We ran r²SCAN on Ni<sub>2</sub>Rh<sub>4</sub>IrPt<sub>2</sub> (C2/m, #12) and found that its principal component of the electric field gradient at the nickel site is 0.93 ×10²¹ V/m², its magnitude of the Ni quadrupole coupling constant is 3.66 MHz and its highest ν<sub>NQR</sub>(Ni) is 1.83 MHz. We ran r2SCAN+rVV10 on LiTl<sub>2</sub>PbBr<sub>5</sub> (Cmc2<sub>1</sub>, #36) and found that its principal component of the electric field gradient at the lithium site is 0.088 ×10²¹ V/m², its quadrupole asymmetry parameter for lithium is 0.06, its magnitude of the Li quadrupole coupling constant is 0.085 MHz, its highest ν<sub>NQR</sub>(Li) is 0.042 MHz, its principal component of the electric field gradient at the lead site is 6.28 ×10²¹ V/m² and its quadrupole asymmetry parameter for lead is 0.84. When monoclinic CeSr₂I₆ (C2/m) is calculated with r2SCAN+rVV10, the principal component of the electric field gradient at the strontium site is -0.70 ×10²¹ V/m², the quadrupole asymmetry parameter for strontium is 0.63, the magnitude of the Sr quadrupole coupling constant is 5.17 MHz and the highest ν<sub>NQR</sub>(Sr) is 0.833 MHz. When AcMg<sub>2</sub>H<sub>7</sub> (P4<sub>1</sub>2<sub>1</sub>2, #92) is calculated with r²SCAN, the principal component of the electric field gradient at the actinium site is 9.21 ×10²¹ V/m², the quadrupole asymmetry parameter for actinium is 0.63, the principal component of the electric field gradient at the magnesium site is -0.75 ×10²¹ V/m², the quadrupole asymmetry parameter for magnesium is 0.69, the magnitude of the Mg quadrupole coupling constant is 3.60 MHz and the highest ν<sub>NQR</sub>(Mg) is 1.00 MHz. When CaCrRuP<sub>2</sub> (I-4m2, #119) is calculated with r²SCAN, the principal component of the electric field gradient at the phosphorus site is 5.71 ×10²¹ V/m² and the quadrupole asymmetry parameter for phosphorus is 0.47. We ran r²SCAN on ZrFeCoGe<sub>2</sub> (I-4m2, #119) and found that its principal component of the electric field gradient at the cobalt site is 6.60 ×10²¹ V/m², its quadrupole asymmetry parameter for cobalt is 0.00, its magnitude of the Co quadrupole coupling constant is 67.0 MHz, its highest ν<sub>NQR</sub>(Co) is 14.4 MHz, its principal component of the electric field gradient at the germanium site is 5.29 ×10²¹ V/m² and its quadrupole asymmetry parameter for germanium is 0.17. When Hf4NiIr3 (I4/mmm) is calculated with r²SCAN, the principal component of the electric field gradient at the hafnium site is -7.05 ×10²¹ V/m², the magnitude of the Hf quadrupole coupling constant is 575 MHz, the highest ν<sub>NQR</sub>(Hf) is 122 MHz and the quadrupole asymmetry parameter for nickel is 0.00. We ran r²SCAN on PdCu<sub>2</sub>Zn (P4/mmm, #123) and found that its principal component of the electric field gradient at the palladium site is -4.25 ×10²¹ V/m², its quadrupole asymmetry parameter for palladium is 0.00, its magnitude of the Pd quadrupole coupling constant is 67.8 MHz, its highest ν<sub>NQR</sub>(Pd) is 20.3 MHz, its principal component of the electric field gradient at the copper site is 3.55 ×10²¹ V/m² and its quadrupole asymmetry parameter for copper is 0.64. When Ba<sub>2</sub>ZnWO<sub>6</sub> (Fm-3m, #225) is calculated with r²SCAN, the principal component of the electric field gradient at the barium site is 0.00 ×10²¹ V/m², the principal component of the electric field gradient at the zinc site is 0.00 ×10²¹ V/m², the principal component of the electric field gradient at the tungsten site is 0.00 ×10²¹ V/m², the principal component of the electric field gradient at the oxygen site is 3.11 ×10²¹ V/m², the quadrupole asymmetry parameter for oxygen is 0.00 and the magnitude of the O quadrupole coupling constant is 1.92 MHz. When Au<sub>6</sub>Zn<sub>12</sub>Ga (R-3, #148) is calculated with r²SCAN, the principal component of the electric field gradient at the gallium site is 10.9 ×10²¹ V/m², the quadrupole asymmetry parameter for gallium is 0.00, the magnitude of the Ga quadrupole coupling constant is 45.2 MHz and the highest ν<sub>NQR</sub>(Ga) is 22.6 MHz. When Sc<sub>3</sub>RhPtGa<sub>3</sub>Ge (P-6, #174) is calculated with r²SCAN, the principal component of the electric field gradient at the scandium site is -1.03 ×10²¹ V/m², the quadrupole asymmetry parameter for scandium is 0.63, the magnitude of the Sc quadrupole coupling constant is 5.45 MHz, the highest ν<sub>NQR</sub>(Sc) is 1.12 MHz, the principal component of the electric field gradient at the rhodium site is 5.51 ×10²¹ V/m² and the quadrupole asymmetry parameter for rhodium is 0.00. We ran r²SCAN on Fe3ZnSb8 (P2/m) and found that its principal component of the electric field gradient at the zinc site is 3.24 ×10²¹ V/m², its quadrupole asymmetry parameter for zinc is 0.34, its magnitude of the Zn quadrupole coupling constant is 9.57 MHz and its highest ν<sub>NQR</sub>(Zn) is 2.81 MHz. We ran r²SCAN on Rb<sub>2</sub>LiNd(BO<sub>3</sub>)<sub>2</sub> (Pbcm, #57) and found that its principal component of the electric field gradient at the rubidium site is 4.47 ×10²¹ V/m², its quadrupole asymmetry parameter for rubidium is 0.69, its magnitude of the Rb quadrupole coupling constant is 14.4 MHz, its highest ν<sub>NQR</sub>(Rb) is 7.76 MHz, its principal component of the electric field gradient at the lithium site is 0.099 ×10²¹ V/m² and its quadrupole asymmetry parameter for lithium is 0.06. When C20H8N2S4 (P21/c) is calculated with r2SCAN+rVV10, the principal component of the electric field gradient at the nitrogen site is -9.04 ×10²¹ V/m², the quadrupole asymmetry parameter for nitrogen is 0.22, the magnitude of the N quadrupole coupling constant is 4.47 MHz and the highest ν<sub>NQR</sub>(N) is 3.59 MHz. When Nb<sub>3</sub>Ni<sub>2</sub>Si (Fd-3m, #227) is calculated with r²SCAN, the principal component of the electric field gradient at the niobium site is -9.61 ×10²¹ V/m², the quadrupole asymmetry parameter for niobium is 0.49, the magnitude of the Nb quadrupole coupling constant is 74.4 MHz, the highest ν<sub>NQR</sub>(Nb) is 12.2 MHz, the principal component of the electric field gradient at the nickel site is -0.76 ×10²¹ V/m² and the quadrupole asymmetry parameter for nickel is 0.00. We ran r²SCAN on Sr<sub>2</sub>PdAgP<sub>2</sub> (P-6m2, #187) and found that its principal component of the electric field gradient at the strontium site is -1.89 ×10²¹ V/m², its quadrupole asymmetry parameter for strontium is 0.00, its magnitude of the Sr quadrupole coupling constant is 13.9 MHz, its highest ν<sub>NQR</sub>(Sr) is 2.32 MHz, its principal component of the electric field gradient at the silver site is 21.3 ×10²¹ V/m² and its quadrupole asymmetry parameter for silver is 0.00. When Na<sub>3</sub>Bi<sub>2</sub>NpTe<sub>6</sub> (C2/m, #12) is calculated with r2SCAN+rVV10, the principal component of the electric field gradient at the bismuth site is -3.88 ×10²¹ V/m², the quadrupole asymmetry parameter for bismuth is 0.09, the magnitude of the Bi quadrupole coupling constant is 39.6 MHz and the highest ν<sub>NQR</sub>(Bi) is 6.59 MHz. We ran r²SCAN on SrAgAl<sub>2</sub> (Cmcm, #63) and found that its principal component of the electric field gradient at the strontium site is 5.33 ×10²¹ V/m², its quadrupole asymmetry parameter for strontium is 0.92, its magnitude of the Sr quadrupole coupling constant is 39.3 MHz, its highest ν<sub>NQR</sub>(Sr) is 6.08 MHz, its principal component of the electric field gradient at the silver site is 4.80 ×10²¹ V/m² and its quadrupole asymmetry parameter for silver is 0.82. We ran r²SCAN on CaAuZnSi<sub>2</sub> (I-4m2, #119) and found that its principal component of the electric field gradient at the calcium site is 0.40 ×10²¹ V/m², its quadrupole asymmetry parameter for calcium is 0.00, its magnitude of the Ca quadrupole coupling constant is 0.397 MHz, its highest ν<sub>NQR</sub>(Ca) is 0.085 MHz, its principal component of the electric field gradient at the zinc site is -3.35 ×10²¹ V/m² and its quadrupole asymmetry parameter for zinc is 0.00. When CaAg<sub>2</sub>SiSe<sub>4</sub> (I222, #23) is calculated with r2SCAN+rVV10, the principal component of the electric field gradient at the silicon site is 0.53 ×10²¹ V/m², the quadrupole asymmetry parameter for silicon is 0.20, the principal component of the electric field gradient at the selenium site is 22.8 ×10²¹ V/m² and the quadrupole asymmetry parameter for selenium is 0.59. We ran r²SCAN on NiAuZn<sub>6</sub> (C2/m, #12) and found that its principal component of the electric field gradient at the nickel site is 1.36 ×10²¹ V/m², its quadrupole asymmetry parameter for nickel is 0.29, its magnitude of the Ni quadrupole coupling constant is 5.31 MHz and its highest ν<sub>NQR</sub>(Ni) is 2.69 MHz. We ran r²SCAN on BaMg2GaGe (I4mm) and found that its principal component of the electric field gradient at the germanium site is 5.84 ×10²¹ V/m², its quadrupole asymmetry parameter for germanium is 0.00, its magnitude of the Ge quadrupole coupling constant is 27.7 MHz and its highest ν<sub>NQR</sub>(Ge) is 4.61 MHz. When Ba<sub>2</sub>CrThTe<sub>7</sub> (Pnma, #62) is calculated with r2SCAN+rVV10, the principal component of the electric field gradient at the chromium site is 1.47 ×10²¹ V/m², the quadrupole asymmetry parameter for chromium is 0.67, the magnitude of the Cr quadrupole coupling constant is 5.32 MHz, the highest ν<sub>NQR</sub>(Cr) is 2.85 MHz, the principal component of the electric field gradient at the thorium site is -13.0 ×10²¹ V/m² and the quadrupole asymmetry parameter for thorium is 0.97. We ran r²SCAN on Rb<sub>3</sub>IrO<sub>4</sub> (I4/mmm, #139) and found that its principal component of the electric field gradient at the oxygen site is -2.48 ×10²¹ V/m², its magnitude of the O quadrupole coupling constant is 1.54 MHz and its highest ν<sub>NQR</sub>(O) is 0.460 MHz. When SrRh<sub>2</sub>Al<sub>10</sub> (Cmcm, #63) is calculated with r²SCAN, the principal component of the electric field gradient at the strontium site is -0.62 ×10²¹ V/m², the quadrupole asymmetry parameter for strontium is 0.73, the magnitude of the Sr quadrupole coupling constant is 4.56 MHz, the highest ν<sub>NQR</sub>(Sr) is 0.726 MHz, the principal component of the electric field gradient at the rhodium site is -2.44 ×10²¹ V/m² and the quadrupole asymmetry parameter for rhodium is 0.93. When ScAu (Pnma, #62) is calculated with r²SCAN, the principal component of the electric field gradient at the scandium site is 2.43 ×10²¹ V/m², the quadrupole asymmetry parameter for scandium is 0.73, the magnitude of the Sc quadrupole coupling constant is 12.9 MHz and the highest ν<sub>NQR</sub>(Sc) is 2.61 MHz. We ran r²SCAN on AcAgHg2F8 (I-4m2) and found that its principal component of the electric field gradient at the silver site is 1.41 ×10²¹ V/m², its quadrupole asymmetry parameter for silver is 0.00, its principal component of the electric field gradient at the actinium site is 9.78 ×10²¹ V/m², its quadrupole asymmetry parameter for actinium is 0.00, its principal component of the electric field gradient at the fluorine site is 3.28 ×10²¹ V/m² and its quadrupole asymmetry parameter for fluorine is 0.93. When TiVS<sub>4</sub> (C2/m, #12) is calculated with r2SCAN+rVV10, the principal component of the electric field gradient at the titanium site is -2.85 ×10²¹ V/m², the quadrupole asymmetry parameter for titanium is 0.58, the magnitude of the Ti quadrupole coupling constant is 17.0 MHz, the highest ν<sub>NQR</sub>(Ti) is 3.52 MHz, the principal component of the electric field gradient at the vanadium site is 3.38 ×10²¹ V/m² and the quadrupole asymmetry parameter for vanadium is 0.17. We ran r²SCAN on La2Pd3GaSn4 (P-4m2) and found that its principal component of the electric field gradient at the lanthanum site is 5.83 ×10²¹ V/m², its quadrupole asymmetry parameter for lanthanum is 0.69, its magnitude of the La quadrupole coupling constant is 29.1 MHz, its highest ν<sub>NQR</sub>(La) is 5.91 MHz, its principal component of the electric field gradient at the gallium site is -5.21 ×10²¹ V/m² and its quadrupole asymmetry parameter for gallium is 0.00. We ran r2SCAN+rVV10 on Ca<sub>3</sub>AsP<sub>2</sub> (P-62m, #189) and found that its principal component of the electric field gradient at the arsenic site is 30.1 ×10²¹ V/m², its quadrupole asymmetry parameter for arsenic is 0.00, its magnitude of the As quadrupole coupling constant is 226 MHz, its highest ν<sub>NQR</sub>(As) is 113 MHz, its principal component of the electric field gradient at the phosphorus site is 12.7 ×10²¹ V/m² and its quadrupole asymmetry parameter for phosphorus is 0.00. We ran r²SCAN on Co<sub>3</sub>CuGa<sub>4</sub> (P4/mmm, #123) and found that its principal component of the electric field gradient at the copper site is -1.24 ×10²¹ V/m², its quadrupole asymmetry parameter for copper is 0.00, its magnitude of the Cu quadrupole coupling constant is 6.59 MHz and its highest ν<sub>NQR</sub>(Cu) is 3.29 MHz. When TlMgAlCl6 (P312) is calculated with r2SCAN+rVV10, the principal component of the electric field gradient at the thallium site is -7.44 ×10²¹ V/m², the quadrupole asymmetry parameter for thallium is 0.00, the principal component of the electric field gradient at the magnesium site is 0.23 ×10²¹ V/m², the quadrupole asymmetry parameter for magnesium is 0.00, the magnitude of the Mg quadrupole coupling constant is 1.11 MHz and the highest ν<sub>NQR</sub>(Mg) is 0.333 MHz.